| crystal | symmetry | functional | unit cell volume (Z = 1) [Å³] |
|---|---|---|---|
| Ta3Ru | P4/mmm | PET-MAD-S 1.6 (machine-learned potential) | 67.22 |